cubic sodium nitrate (NaNO3) in P4332 | r²SCAN+rVV10 | unit cell volume (Z = 4): 480.2 Å³